[r²SCAN+U] YWO4 (space group Cmmm), (111) surface, ending in O over O and YW, from the bulk band edges: surface ionization potential = 5.20 eV
[r²SCAN+rVV10 shifted to the HSE06 gap] ReSbOF10 (space group Cmmm): n_a(589 nm) = 1.64, n_b(589 nm) = 1.58, refractive index n_c at 589 nm = 1.59
[DFT (r2SCAN)] Ga3AlPBi3 (space group Pmm2): frequency of the lowest Γ-point optical mode (negative values denote imaginary frequencies) = 33.36 cm^-1
[r²SCAN+rVV10 with HSE06 band edges] cubic PbSe (100)/B1 MgO (100): VBO (film − the substrate) = 1.88 eV, CBO (film − the substrate) = -4.50 eV
[DFT (r2SCAN)] NbPt₂Zn (space group #123): reflectance (λ = 450 nm) = 52 %, reflectance (λ = 550 nm) = 58 %, reflectance (λ = 633 nm) = 58 %, reflectance (λ = 650 nm) = 58 %
[MACE-MPA-0 (machine-learned potential)] MnSiO₃ (manganese metasilicate) (space group #148), +0.8% biaxial strain in the (0001) plane (remark: without LO-TO splitting): highest-frequency Γ mode without LO–TO splitting = 733 cm^-1
[DFT (r2SCAN)] Mg2Pt2Zn3 (space group C2/m): spectral extent of optical hyperbolicity = 0.00 eV, average interband contribution to Im(ε) in the 800–2500 nm range = 39
[r²SCAN+U] RbFeSiO₄ (space group #159): rigidity modulus = 27 GPa, modulus of elasticity = 69 GPa
[GW (G0W0 from r²SCAN)] MgSiO3 (space group Pbcn): calculated VBM–CBM gap = 8.31 eV; vs experimental value: MgSiO3 (enstatite, Pbca): band gap = 8.8 eV (300 K, normal-incidence specular reflectance)
[DFT (r2SCAN)] La₃Ni₂Al₇ (space group #166): interband ε_2 at 0.5 eV = 62, interband ε_2 at 0.75 eV = 44, interband ε_2 at 1 eV = 32, interband ε_2 at 1.25 eV = 28, interband ε_2 at 1.5 eV = 26, interband ε_2 at 2 eV = 27
[hybrid DFT (HSE06)] Cr₂Rh₃Zn (space group #123) (remark: doubtful: it includes the strain energy of another functional's geometry): formation enthalpy = -0.24 eV atom⁻¹
[DFT (r2SCAN)] K₂IrH₆ (space group #225): DOS effective mass m_d* of the conduction band = 2.9 m_0, effective DOS N_c (T = 300 K) = 1.2e+20 cm⁻³, separation between the lowest conduction band and the next one of the same spin = 3.82 eV, ΔE from CBM to opposite-spin CBM = 3.54 eV, DOS effective mass m*_DOS (holes) = 40 m_0, effective valence band density of states (300 K) = 6.4e+21 cm⁻³
[r²SCAN with HSE06 band edges] MgBeSn2P4 (space group I-4), Fe on Sn's site, site 2b at 0 0 0.5: unpaired-electron count n_unp at a net charge of +1 = 3, unpaired-electron count n_unp at a net charge of -1 = 5, unpaired-electron count n_unp at a net charge of -2 = 4
[r²SCAN+rVV10] cubic MgTe₂ (100) on top of cubic SrS (100): work per unit area to separate the interface into two free surfaces = 0.333 J/m², shortest interfacial contact distance = 3.01 Å, interface dipole potential step ΔV = 0.817 eV
[DFT (r2SCAN)] CsVP2S7 (space group C2), at 300 K: wavenumber below which vibrational modes carry 50% of the heat current = 50 cm^-1, wavenumber below which vibrational modes carry 90% of the heat current = 253 cm^-1
[DFT (r2SCAN)] NbFeGe₂ (space group #129): incompressibility = 155 GPa
[DFT (r2SCAN)] Pt₅Ge₂ (space group #15) (remark: metallic, and in good metals electrons carry most of the heat): κ_el at 300 K from the Wiedemann–Franz relation = 17 W m-1 K-1, bulk-to-shear modulus ratio = 3.52, speed of longitudinal sound waves = 4.03 km/s, v_t = 1.83 km/s, Debye velocity = 2.06 km/s, Θ_D = 243 K, minimum lattice thermal conductivity κ_min = 0.67 W m-1 K-1
[hybrid DFT (HSE06)] B1 zinc oxide (100), outermost layer ZnO, subsurface ZnO, from the bulk band edges: surface ionization potential = 6.02 eV; vs experimental value: ZnO (P63mc): surface ionisation energy = 7.82 eV (photoemission threshold)
[hybrid DFT (HSE06)] Na3Zn2RhO6 (space group C2/m): calculated direct gap E_g^dir = 1.10 eV
[r²SCAN+rVV10] HfTeSe₄ (space group #10): C11 = 30.7 GPa, C12 = 11.4 GPa, C13 = 11.7 GPa, C22 = 107 GPa, C23 = 24.0 GPa, C33 = 112 GPa
[DFT (r2SCAN)] Sr₂Ag₂AsPO₈ (space group #38): frequency of the lowest Γ-point optical mode (negative values denote imaginary frequencies) = 33.55 cm^-1, orientationally averaged electronic relative permittivity ε_r,∞ = 3.294, n_avg (long-wavelength limit, mean over directions) = 1.815
[DFT (r2SCAN)] ScVO₄ (scandium vanadate) (space group #12): scandium electric field gradient (V_zz) = -2.27 ×10²¹ V/m², η_Q(Sc) = 0.84, abs(C_Q) for Sc = 12.1 MHz, highest NQR transition frequency for Sc = 2.40 MHz, vanadium electric field gradient (V_zz) = -4.08 ×10²¹ V/m², η_Q(V) = 0.66
[DFT (r2SCAN)] SrIr6Ge3Si (space group P-6m2): abs(C_Q) for Ge = 32.6 MHz, highest NQR transition frequency for Ge = 5.17 MHz, η_Q(Si) = 0.00
[DFT (r2SCAN)] Na₁₄Al₄O₁₃ (space group #14): energy above the convex hull = 0.0 meV/atom, atomisation energy per atom = 4.30 eV atom⁻¹, calculated density = 2.56 g/cm³
[r²SCAN+rVV10] BaSnP (space group P4/nmm): phosphorus electric field gradient (V_zz) = 6.40 ×10²¹ V/m², η_Q(P) = 0.00
[DFT (r2SCAN)] Ca₂MgRh₄Ge₃ (space group #115): avg. Bader charge (Ca) = 1.43 e, avg. Bader charge (Mg) = 1.54 e, avg. Bader charge (Rh) = -1.04 e, avg. Bader charge (Ge) = -0.08 e
[DFT (r2SCAN)] Nb3NiAl2N (space group Fd-3m): Nb 4d orbital occupancy per atom = 4.0, DOS-weighted average of E − E_F over occupied Nb 4d states = -2.70 eV, Ni 3d orbital occupancy per atom = 8.9, DOS-weighted average of E − E_F over occupied Ni 3d states = -2.26 eV, Al 3p orbital occupancy per atom = 2.4, DOS-weighted average of E − E_F over occupied Al 3p states = -3.37 eV
[r²SCAN-L] MnPt₄Pd₃ (space group #139): magnetization M = 0.67 Bohr magnetons per atom
[DFT (r2SCAN)] CsYO₂ (space group #194): a = 3.537 Å, c = 13.67 Å, calculated density = 5.691 g/cm³, mean nearest-neighbour distance = 2.516 Å
[r²SCAN+rVV10] GeS₄ (space group #120): calculated density = 2.63 g/cm³, energy above the lowest-energy combination of other phases = 94 meV/atom, atomisation energy per atom = 3.42 eV atom⁻¹
[r²SCAN+rVV10] Sb₂Si₃O₉ (space group #176), at 300 K: median phonon mean free path for heat conduction = 40 nm, median group speed of heat-conducting phonon modes = 2.7 km/s, median relaxation time of heat-carrying phonons = 11 ps
[DFT (r2SCAN)] SrLaAsS (space group #160): Kurtz–Perry effective second-harmonic generation coefficient d_KP = 17.2 pm/V, maximum second-order NLO coefficient d for co-polarized fundamental and SH waves = 23.9 pm/V, Miller's delta = 0.059 pm/V